DFT results

Compound	Symmetry	Functional	Remark	Energy of mixing ΔE_mix (reference states: MoP and MoAs, both in space group P-6m2) [meV/atom]
rhombohedral Mo3AsP2	R32, rhombohedral	HSE06 hybrid DFT	doubtful: it includes the strain energy of another functional's geometry	19.97